Within r²SCAN, Ta3O8 [Pmma] is found to have a spin contribution to the total magnetic moment with SOC of 0.99 μB per formula unit.
Within r²SCAN, Pb2CdPtO6 [Cmmm] is found to have a spin contribution to the total magnetic moment with SOC of 0.08 μB per formula unit.
Within r²SCAN, U3Ir3Sb4 [I-43d] is found to have a spin contribution to the total magnetic moment with SOC of 1.44 μB per formula unit.
Ni6SnGe [P4/mmm] was studied in r²SCAN, where its spin contribution to the total magnetic moment with SOC equals 0.21 μB per formula unit.
Within r2SCAN+rVV10, FrN4 [P6/mmm] is found to have a spin contribution to the total magnetic moment with SOC of 1.00 μB per formula unit.
Y2Sb [P4/nmm] was studied in r2SCAN+rVV10, where its spin contribution to the total magnetic moment with SOC equals 0.32 μB per formula unit.
CaAuSi [P63/mmc] was studied in r²SCAN, where its spin contribution to the total magnetic moment with SOC equals 0.33 μB per formula unit.
Within r²SCAN, HfNi4Sn [F-43m] is found to have a spin contribution to the total magnetic moment with SOC of 0.32 μB per formula unit.
Within r²SCAN, V12Ge3Sb [Pmmm] is found to have a spin contribution to the total magnetic moment with SOC of 0.60 μB per formula unit.
Sc6Au2CO [Fm-3m] was studied in r²SCAN, where its spin contribution to the total magnetic moment with SOC equals 1.38 μB per formula unit.
Na6BiF12 [P-1] was studied in r²SCAN, where its spin contribution to the total magnetic moment with SOC equals 1.00 μB per formula unit.